{"compound": "B2PSb", "space_group": "R3m", "method": "optB86b-vdW", "unit cell volume (hexagonal axes) [Å³]": 179.2, "number of atoms in the cell": 12}
{"compound": "O8 Sc1 Ta2 Y1", "space_group": "C2, No. 5", "method": "LDA", "unit cell volume [Å³]": 268.6, "number of formula units Z": 2}
{"compound": "Pt1 S4 Se2 Sn2", "space_group": "Cm, No. 8", "method": "rev-vdW-DF2", "unit cell volume [Å³]": 407.4, "number of formula units Z": 2}
{"compound": "Co2 Cu1 Ni3", "space_group": "P4/mmm, No. 123", "method": "HSE06", "unit cell volume (6 atoms) [Å³]": 67.90}